First-principles data

Crystal	Symmetry	Theory	Result
YSe3O9	Cc, no. 9	r2SCAN	electron mass 3° off the c-axis 12 m_0; effective electron mass in the b direction 48 m_0
PdP2O7	P2_1/c, no. 14	r2SCAN	electron mass parallel to the c-axis 0.51 m_0; effective electron mass in the b direction 0.71 m_0
NpH4I5	P1, no. 1	r²SCAN+rVV10	conduction-band effective mass 9° off the bc-plane normal 2.0 m_0; electron m* at 13° relative to [011] 5.8 m_0; conduction-band effective mass at 13° to the b direction 22 m_0
SrZrO3	Cmcm	r2SCAN	effective electron mass in the b direction 0.45 m_0; electron mass parallel to the c-axis 0.46 m_0; electron effective mass along [100] 3.3 m_0